| Crystal | Space group | System | Theory | Remark | Result |
|---|---|---|---|---|---|
| BiScS$_{2}$ | No. 166 | - | r²SCAN | - | permittivity at 633 nm (ε1) 9.6; permittivity at 633 nm (ε2) 6.3 |
| SrIn$_{2}$Sn$_{2}$ | No. 164 | - | r²SCAN | - | electrons per atom (filled shells, In 5s) 1.1; band centre from the Fermi level (filled shells, In 5s) -5.91 eV; electrons per atom (filled shells, In 5p) 1.9; band centre from the Fermi level (filled shells, In 5p) -3.61 eV; electrons per atom (filled shells, Sn 5s) 1.4; band centre from the Fermi level (filled shells, Sn 5s) -7.37 eV |
| C$_{16}$H$_{17}$BrN$_{2}$O$_{4}$ | No. 2 | - | r2SCAN+rVV10 | - | nearest neighbours (C–H) 1.08 Å; nearest neighbours (C–O) 1.22 Å; nearest neighbours (C–N) 1.30 Å; nearest neighbours (C–C) 1.37 Å; nearest neighbours (C–Br) 2.00 Å |
| Cs8Au3HBr4 | R-3m | - | r2SCAN+rVV10 | - | energy above hull 76 meV/atom; cohesive energy 2.73 eV/atom; density 4.55 g/cm³; formation energy with spin-orbit coupling -1.086 eV/atom |
| MgCdS2 | P1 | - | r²SCAN | - | elastic constant (C45) 0.9 GPa; elastic constant (C46) 3.9 GPa; elastic constant (C56) -0.7 GPa |
| amorphous Hf$_{16.67}$Si$_{16.67}$O$_{66.67}$ | - | Cu at an interstitial site | HSE06 | this method missed its lab check; a learned potential made the glass | standard deviation over sites of the vertical level above valence band (charge +2 to +1) 0.49 eV; standard deviation over sites of the vertical level above valence band (charge 0 to +1) 0.42 eV; standard deviation over sites of the vertical level above valence band (charge 0 to -1) 0.17 eV; standard deviation over sites of the vertical level above valence band (charge -1 to 0) 0.66 eV |
| Hf$_{3}$PtS$_{4}$Te$_{4}$ | No. 10 | neutral S self-interstitial, 24-atom supercell, elemental reference states | HSE06+D3(BJ) | doubtful: it includes the strain energy of another functional's geometry | formation energy -0.24 eV |
| BaGe2O5 | Cmce | - | r²SCAN | - | elastic constant (C11) 311 GPa; elastic constant (C12) 85.3 GPa; elastic constant (C13) 49.2 GPa; elastic constant (C22) 266 GPa; elastic constant (C23) 47.5 GPa; elastic constant (C33) 147 GPa |
| NbGaSi | I41/amd | - | r²SCAN | - | bulk modulus 160 GPa |
| CdZnTe$_{2}$ | No. 8 | holes | HSE06+SOC | - | highest power factor over relaxation time (with a coefficient of at least 100 microvolt per K, 300 K) 4.8 ×10¹⁰ W/(m K² s) |
| MgNbRuIn | F-43m | - | r²SCAN | - | electron effective mass 0.56 m_e |
| MgCd$_{2}$Se$_{2}$S | No. 36 | Cr replacing Mg | HSE06 | - | transition level above valence band (+1/0) 0.86 eV; transition level below conduction band (+1/0) 1.61 eV |